Calculated properties

crystal & symmetry & functional & remark & result \\
\hline
NiPbF$_{6}$ & R-3, no. 148 & DFT-PBEsol & other calculations of this phase find no net moment & magnetic moment per formula unit 2.0 μB \\
Sc$_{5}$Si$_{3}$ & I4/mcm, no. 140 & DFT (r2SCAN) & - & total magnetization per formula unit 1.1 Bohr magnetons \\
LaSmN$_{2}$ & P4/mmm, no. 123 & DFT (r2SCAN) & another spin order may be lower & magnetic moment 5.00 μB/formula unit \\
Ga5As3Te3 & Cm & r²SCAN+rVV10 & - & magnetic moment 0.00 μB/formula unit \\
SrCaZrVO6 & F-43m & TPSS & another spin order may be lower & net magnetic moment 1.0 μB/formula unit \\
Sr$_{2}$Zn$_{3}$O$_{5}$ & Amm2, no. 38 & hybrid DFT (HSE06) & - & magnetic moment 0.00 μB/formula unit \\
Ge3SeS2 & P3m1 & DFT (r2SCAN) & - & total magnetic moment per formula unit 0.00 μB \\
Cs2Nb3Sn5Br & P-3m1 & DFT (r2SCAN) & the magnetic order is undecided & total magnetic moment per formula unit 0.45 μB \\
Cs$_{2}$RbCrF$_{6}$ & Fm-3m, no. 225 & LDA+U & - & total magnetic moment per formula unit 3.0 μB \\
Ba2CaB2N4 & C2/m & r²SCAN+rVV10 & - & magnetic moment 0.00 μB/formula unit \\
Co6H & P-3m1 & DFT (r2SCAN) & - & magnetic moment 0.00 μB per formula unit \\
TiO(SeO$_{3}$) & Pc, no. 7 & r²SCAN+rVV10 & - & net magnetic moment 0.00 μB/formula unit \\
CaW$_{4}$C$_{4}$ & I4/m, no. 87 & DFT-PBEsol & - & total magnetic moment 0.00 μB per formula unit \\
KCu$_{2}$S$_{2}$ & P-3m1, no. 164 & rev-vdW-DF2 & - & total magnetic moment 0.00 μB/formula unit \\
EuGd$_{3}$S$_{4}$ & R-3m, no. 166 & DFT (r2SCAN) & - & net moment per formula unit 0.00 μB \\
Tm5ZrIr6 & Cmmm & DFT (r2SCAN) & 4f moments left out & net moment 0.00 μB/formula unit \\
SrNiMnZn & R3m & r²SCAN+SOC & another spin order may be lower & net magnetic moment 4.23 μB per formula unit \\
ZnGeO3 & P-31c & DFT (r2SCAN) & - & magnetic moment per formula unit 0.00 μB \\
Rb$_{3}$RhO$_{4}$ & I4/mmm, no. 139 & optB88-vdW & other calculations of this phase find no net moment & net moment 2.0 μB/formula unit \\
DyBS$_{3}$ & R-3, no. 148 & r²SCAN+rVV10 & 4f moments left out & magnetic moment per formula unit 0.00 μB \\
Li$_{2}$Pt$_{2}$Ti$_{2}$O$_{9}$ & P-1, no. 2 & DFT (r2SCAN) & - & total magnetization per formula unit 0.00 Bohr magnetons \\
Ti2Mo3S10 & P3m1 & DFT (r2SCAN) & - & total magnetic moment 0.00 μB/formula unit \\
HfVS$_{4}$ & P2/m, no. 10 & DFT (LDA) & - & net moment per formula unit 0.8 μB \\
YScAl$_{2}$O$_{6}$ & C2/c, no. 15 & DFT (r2SCAN) & - & net moment per formula unit 0.00 μB \\